crystal & symmetry & theory & result \\
\hline
Ti$_{4}$NbGa$_{3}$ & No. 140 & r2SCAN & 4p orbital population per Ga atom (occupied states) 2.6; mean energy of the filled gallium 4p states measured from the Fermi level -2.48 eV \\
Cs$_{2}$La$_{2}$PaSe$_{6}$ & No. 12 & r2SCAN+rVV10 & 5p orbital population per Cs atom (occupied states) 6.0; centroid of the occupied Cs 5p PDOS (E$_{VBM}$ = 0) -9.50 eV; 5d orbital population per La atom (occupied states) 1.7; 4f orbital population per La atom (occupied states) 0.2; centroid of the occupied La 4f PDOS (E$_{VBM}$ = 0) -2.33 eV; 6d orbital population per Pa atom (occupied states) 2.4 \\
Ca3UNp2N6 & C2/m & r2SCAN & 5f orbital population per Np atom (occupied states) 3.9; mean energy of the filled neptunium 5f states measured from the Fermi level -1.11 eV; 2p orbital population per N atom (occupied states) 4.1; mean energy of the filled nitrogen 2p states measured from the Fermi level -3.19 eV \\
Co$_{2}$NiGe$_{2}$ & No. 51 & r2SCAN & 3d orbital population per Co atom (occupied states) 8.0; mean energy of the filled cobalt 3d states measured from the Fermi level -1.95 eV; 3d orbital population per Ni atom (occupied states) 8.9; mean energy of the filled nickel 3d states measured from the Fermi level -1.89 eV; 4s orbital population per Ge atom (occupied states) 1.5; mean energy of the filled germanium 4s states measured from the Fermi level -9.42 eV \\
La(CO$_{3}$)F & No. 189 & r2SCAN & 2p orbital population per O atom (occupied states) 4.7; centroid of the occupied O 2p PDOS (E$_{VBM}$ = 0) -3.02 eV; 2p orbital population per F atom (occupied states) 5.4; centroid of the occupied F 2p PDOS (E$_{VBM}$ = 0) -3.82 eV \\
MgRhSb & No. 62 & r2SCAN & 4d orbital population per Rh atom (occupied states) 8.7; mean energy of the filled rhodium 4d states measured from the Fermi level -2.89 eV; 5s orbital population per Sb atom (occupied states) 1.6; mean energy of the filled antimony 5s states measured from the Fermi level -10.52 eV; 5p orbital population per Sb atom (occupied states) 3.9; mean energy of the filled antimony 5p states measured from the Fermi level -4.14 eV \\
Y10Ga3Si3 & P-62m & r2SCAN & 3p orbital population per Si atom (occupied states) 3.2; mean energy of the filled silicon 3p states measured from the Fermi level -2.02 eV \\
Y2GaAl3 & Pmm2 & r2SCAN & 3p orbital population per Al atom (occupied states) 2.2; mean energy of the filled aluminum 3p states measured from the Fermi level -2.88 eV \\
Sr$_{2}$AgZn$_{3}$Sn$_{4}$ & No. 115 & r2SCAN & 4d orbital population per Ag atom (occupied states) 9.8; mean energy of the filled silver 4d states measured from the Fermi level -5.06 eV; 3d orbital population per Zn atom (occupied states) 10; mean energy of the filled zinc 3d states measured from the Fermi level -7.65 eV; 5s orbital population per Sn atom (occupied states) 1.7; mean energy of the filled tin 5s states measured from the Fermi level -7.37 eV \\
Rb2AuTaTe4 & Fddd & r2SCAN+rVV10 & 4p orbital population per Rb atom (occupied states) 6.0; centroid of the occupied Rb 4p PDOS (E$_{VBM}$ = 0) -11.80 eV; 5d orbital population per Au atom (occupied states) 9.7; centroid of the occupied Au 5d PDOS (E$_{VBM}$ = 0) -4.43 eV; 5d orbital population per Ta atom (occupied states) 3.9; centroid of the occupied Ta 5d PDOS (E$_{VBM}$ = 0) -2.69 eV \\
Cu$_{6}$TeSe$_{2}$ & No. 15 & r2SCAN & 3d orbital population per Cu atom (occupied states) 9.8; centroid of the occupied Cu 3d PDOS (E$_{VBM}$ = 0) -2.88 eV; 5s orbital population per Te atom (occupied states) 1.8; centroid of the occupied Te 5s PDOS (E$_{VBM}$ = 0) -11.88 eV; 5p orbital population per Te atom (occupied states) 4.6; centroid of the occupied Te 5p PDOS (E$_{VBM}$ = 0) -3.58 eV \\
La3NiAg & C2/m & r2SCAN & 5d orbital population per La atom (occupied states) 2.3; mean energy of the filled lanthanum 5d states measured from the Fermi level -1.39 eV; 4f orbital population per La atom (occupied states) 0.1; mean energy of the filled lanthanum 4f states measured from the Fermi level -1.27 eV; 3d orbital population per Ni atom (occupied states) 8.8; mean energy of the filled nickel 3d states measured from the Fermi level -2.01 eV \\
SrCrTeO$_{6}$ & No. 149 & r2SCAN & 2p orbital population per O atom (occupied states) 5.0; centroid of the occupied O 2p PDOS (E$_{VBM}$ = 0) -3.05 eV \\
C8H16Cl2O2Pt & C2/c & r2SCAN+rVV10 & 2p orbital population per O atom (occupied states) 3.9; centroid of the occupied O 2p PDOS (E$_{VBM}$ = 0) -5.34 eV; 3p orbital population per Cl atom (occupied states) 5.6; centroid of the occupied Cl 3p PDOS (E$_{VBM}$ = 0) -1.31 eV \\
Sc$_{8}$InGa$_{2}$ & No. 71 & r2SCAN & 3d orbital population per Sc atom (occupied states) 1.8; mean energy of the filled scandium 3d states measured from the Fermi level -1.13 eV; 5s orbital population per In atom (occupied states) 1.2; mean energy of the filled indium 5s states measured from the Fermi level -6.03 eV; 5p orbital population per In atom (occupied states) 3.0; mean energy of the filled indium 5p states measured from the Fermi level -1.97 eV \\
Tm$_{3}$Au$_{3}$Sb$_{4}$ & No. 220 & r2SCAN & 5d orbital population per Tm atom (occupied states) 2.1; centroid of the occupied Tm 5d PDOS (E$_{VBM}$ = 0) -2.75 eV; 5d orbital population per Au atom (occupied states) 9.6; centroid of the occupied Au 5d PDOS (E$_{VBM}$ = 0) -5.36 eV; 5s orbital population per Sb atom (occupied states) 1.6; centroid of the occupied Sb 5s PDOS (E$_{VBM}$ = 0) -9.29 eV \\
Y$_{2}$TaC$_{2}$ & No. 15 & r2SCAN & 4d orbital population per Y atom (occupied states) 2.0; 5d orbital population per Ta atom (occupied states) 3.6; 2p orbital population per C atom (occupied states) 3.3; mean energy of the filled carbon 2p states measured from the Fermi level -2.91 eV \\
VFeGaC & No. 164 & r2SCAN & 4p orbital population per Ga atom (occupied states) 2.3; mean energy of the filled gallium 4p states measured from the Fermi level -3.96 eV; 2p orbital population per C atom (occupied states) 3.3; mean energy of the filled carbon 2p states measured from the Fermi level -5.22 eV \\
Hf3MoZn2 & Cmmm & r2SCAN & 5d orbital population per Hf atom (occupied states) 3.3; mean energy of the filled hafnium 5d states measured from the Fermi level -1.87 eV; 4d orbital population per Mo atom (occupied states) 5.6; mean energy of the filled molybdenum 4d states measured from the Fermi level -1.61 eV; 3d orbital population per Zn atom (occupied states) 9.9; mean energy of the filled zinc 3d states measured from the Fermi level -7.20 eV \\
La3Cr2C6 & P63/m & r2SCAN & 2p orbital population per C atom (occupied states) 3.1; centroid of the occupied C 2p PDOS (E$_{VBM}$ = 0) -4.38 eV \\
La$_{2}$Ru$_{3}$PtGe$_{4}$ & No. 115 & r2SCAN & 5d orbital population per Pt atom (occupied states) 8.9; mean energy of the filled platinum 5d states measured from the Fermi level -4.28 eV; 4s orbital population per Ge atom (occupied states) 1.3; mean energy of the filled germanium 4s states measured from the Fermi level -9.35 eV; 4p orbital population per Ge atom (occupied states) 2.7; mean energy of the filled germanium 4p states measured from the Fermi level -3.59 eV \\
Na2Be2Si3O9 & Pnma & r2SCAN & 3p orbital population per Si atom (occupied states) 0.9; centroid of the occupied Si 3p PDOS (E$_{VBM}$ = 0) -4.54 eV; 2p orbital population per O atom (occupied states) 5.2; centroid of the occupied O 2p PDOS (E$_{VBM}$ = 0) -2.77 eV \\
La$_{3}$CuSnS$_{7}$ & No. 173 & r2SCAN & 5d orbital population per La atom (occupied states) 1.7; 4f orbital population per La atom (occupied states) 0.2; centroid of the occupied La 4f PDOS (E$_{VBM}$ = 0) -1.57 eV; 3d orbital population per Cu atom (occupied states) 9.7; centroid of the occupied Cu 3d PDOS (E$_{VBM}$ = 0) -1.49 eV; 5s orbital population per Sn atom (occupied states) 1.1 \\
Ti$_{3}$NbFe & No. 12 & r2SCAN & 3d orbital population per Ti atom (occupied states) 2.9; mean energy of the filled titanium 3d states measured from the Fermi level -1.42 eV; 4d orbital population per Nb atom (occupied states) 4.4; mean energy of the filled niobium 4d states measured from the Fermi level -1.78 eV; 3d orbital population per Fe atom (occupied states) 6.9; mean energy of the filled iron 3d states measured from the Fermi level -2.22 eV \\
Pd2Au6Bi & C2/m & r2SCAN & 4d orbital population per Pd atom (occupied states) 9.4; mean energy of the filled palladium 4d states measured from the Fermi level -2.40 eV; 5d orbital population per Au atom (occupied states) 9.7; mean energy of the filled gold 5d states measured from the Fermi level -4.26 eV; 6s orbital population per Bi atom (occupied states) 1.9; mean energy of the filled bismuth 6s states measured from the Fermi level -11.06 eV \\
Y4AuGa3 & Pmm2 & r2SCAN & 4d orbital population per Y atom (occupied states) 1.9; mean energy of the filled yttrium 4d states measured from the Fermi level -1.77 eV; 5d orbital population per Au atom (occupied states) 9.5; mean energy of the filled gold 5d states measured from the Fermi level -5.07 eV; 4s orbital population per Ga atom (occupied states) 1.1; mean energy of the filled gallium 4s states measured from the Fermi level -6.19 eV \\
Sc$_{2}$IrGa & No. 123 & r2SCAN & 4p orbital population per Ga atom (occupied states) 2.5; mean energy of the filled gallium 4p states measured from the Fermi level -2.68 eV \\
V4Cr2Si3C3 & C2/c & r2SCAN & 3d orbital population per V atom (occupied states) 4.0; mean energy of the filled vanadium 3d states measured from the Fermi level -2.92 eV; 3d orbital population per Cr atom (occupied states) 5.2; mean energy of the filled chromium 3d states measured from the Fermi level -2.89 eV; 3p orbital population per Si atom (occupied states) 2.8; mean energy of the filled silicon 3p states measured from the Fermi level -4.23 eV \\
CsRb$_{3}$In$_{2}$Br$_{6}$ & No. 12 & r2SCAN+rVV10 & 5p orbital population per In atom (occupied states) 0.8; 4p orbital population per Br atom (occupied states) 5.6; centroid of the occupied Br 4p PDOS (E$_{VBM}$ = 0) -1.69 eV \\
Dy$_{2}$CoGa$_{8}$ & No. 123 & r2SCAN & 4p orbital population per Ga atom (occupied states) 2.0; mean energy of the filled gallium 4p states measured from the Fermi level -3.58 eV \\
C$_{4}$H$_{2}$OS$_{4}$ & No. 14 & r2SCAN+rVV10 & 2p orbital population per C atom (occupied states) 2.6; centroid of the occupied C 2p PDOS (E$_{VBM}$ = 0) -6.31 eV; 1s orbital population per H atom (occupied states) 0.6; centroid of the occupied H 1s PDOS (E$_{VBM}$ = 0) -6.91 eV; 2p orbital population per O atom (occupied states) 4.5; centroid of the occupied O 2p PDOS (E$_{VBM}$ = 0) -4.99 eV \\
Zr$_{3}$Pd$_{2}$PtAl$_{3}$ & No. 189 & r2SCAN & 4d orbital population per Zr atom (occupied states) 2.9; mean energy of the filled zirconium 4d states measured from the Fermi level -2.42 eV; 4d orbital population per Pd atom (occupied states) 9.1; mean energy of the filled palladium 4d states measured from the Fermi level -4.13 eV; 5d orbital population per Pt atom (occupied states) 8.9; mean energy of the filled platinum 5d states measured from the Fermi level -4.49 eV \\